## orthorhombic AgNiY2 in Amm2, on the lattice of Y2PtAg
PET-OMat-S (machine-learned potential) results
remark: without LO-TO splitting
top zone-centre optical mode: 169 cm^-1

## Lu3TlC in Pm-3m
PET-MAD-S 1.6 (machine-learned potential) results
remark: without LO-TO splitting
top zone-centre optical mode: 426 cm^-1